Simulation summary

According to PBE+U, FeMnMgO4 (Pmn2_1) has a unit cell volume of 313.6 Å³, a number of formula units Z of 4 and a volume per atom of 11.20 Å³.